[SevenNet-0 (machine-learned potential)] β1-NiZn (P4/mmm): volume of the conventional unit cell = 24.13 Å³, number of formula units Z = 1
[SevenNet-l3i5+D3(BJ) (machine-learned potential)] α-quartz germania (P3221): volume of the conventional unit cell = 123.9 Å³, number of formula units Z = 3, volume per atom = 13.77 Å³
[DFT-PBEsol] Mo4Ru5Ag (C2/m): volume of the conventional unit cell = 288.1 Å³, number of atoms in the cell = 20
[DFT (LDA)] tin arsenide (Sn3As4) (P63/m): volume of the conventional unit cell = 427.3 Å³, number of formula units Z = 2, volume per atom = 30.52 Å³
[DFT-PBEsol] ZnTi2Mo (P4/mmm): volume of the conventional unit cell (4 atoms) = 61.03 Å³, volume per atom = 15.26 Å³
[PET-OMat-S (machine-learned potential)] intermetallic ZrTi2Ir (Ama2): volume of the conventional unit cell = 274.8 Å³, number of atoms in the cell = 16
[DFT-r2SCAN] zirconium tantalum mercury carbide (Zr2Ta3Hg2C4) (P-3m1): volume of the conventional unit cell = 158.0 Å³, number of formula units Z = 1
[PET-OMat-S (machine-learned potential)] CsKSnN2 (P-4m2): volume of the conventional unit cell = 136.7 Å³, number of formula units Z = 1, volume per atom = 27.35 Å³